YAlO3 [R-3c] | DFT-PBEsol | volume of the conventional unit cell (hexagonal axes): 303.6 Å³ | number of formula units Z: 6 | volume per atom: 10.12 Å³
AlNi2Tm2 [Immm] | SevenNet-l3i5 (machine-learned potential) | unit cell volume (10 atoms): 182.2 Å³